DFT results

Formula; Symmetry; Functional; Remark; Magnetic moment [μB per formula unit]
UWB4; Cmmm; hybrid DFT (HSE06); "doubtful; other calculations of this phase find no net moment"; 1.66
rucklidgeite (PbBi2Te4); -; vdW-DF-cx; -; 0.00
tetragonal PdPt4SiSb; #123; DFT (r2SCAN); -; 0.00
AlSbO3; P6322; r²SCAN+rVV10; -; 0.00
CrPtNi6; Fmmm; DFT (PBEsol); another spin order may be lower; 0.53
rhombohedral CoTcO3; #148; DFT (r2SCAN); -; 0.00
hexagonal RbYO2; #194; r²SCAN+rVV10; -; 0.00
Cr3ZnSb3Te; P3m1; DFT (r2SCAN); -; 0.00
1T'-TaTe2; #12; vdW-DF3-opt2; -; 0.00
orthorhombic Zr2Ta3B14; #38; DFT (r2SCAN); -; 0.00
trigonal Na3TlF6; #159; r²SCAN+rVV10; -; 0.00
monoclinic Mo6AgC; #8; DFT (r2SCAN); -; 0.00
hexagonal CsHgBi; #194; r²SCAN+rVV10; -; 0.00
orthorhombic NbRe2B6; #63; DFT (r2SCAN); -; 0.00
orthorhombic CsFeSe2; #71; DFT (r2SCAN); -; 0.00
Cu2FeSnSe4; Fmm2; DFT (PBE); -; 0.00
BeSeO4; C2221; r²SCAN+rVV10; -; 0.00
tetragonal Fe3Co3Pd2; #99; SCAN+rVV10; another spin order may be lower; 14.90
orthorhombic CsNdZnSe3; #63; DFT (r2SCAN); 4f moments left out; 0.00
rhombohedral La7Mo7O30; #148; r²SCAN+U; the magnetic order is undecided; 3.00
Co4Pt5; I4/mmm; DFT (r2SCAN); -; 9.46
KAc2AsTe2; P-3m1; r²SCAN+rVV10; -; 0.00
Co3Ge; Fm-3m; WC; -; 3.80
tetragonal Ra3Au2; #127; DFT (r2SCAN); -; 0.00
monoclinic V5S8; #12; DFT (r2SCAN); -; 0.00
hexagonal La2SnO5; #194; r²SCAN+rVV10; -; 0.00
monoclinic SrRu2Te5; #14; r²SCAN+rVV10; -; 0.00
rhombohedral NiWF6; #148; rVV10; -; 0.00
orthorhombic MnCo2Au; #25; DFT (PBE); another spin order may be lower; 6.95
orthorhombic CoCrS2Br2; #25; DFT (r2SCAN); another spin order may be lower; 3.00
tetragonal CaCrO2; #123; r²SCAN+U; -; 0.00
tetragonal Pb8Bi; #139; DFT (r2SCAN); -; 0.00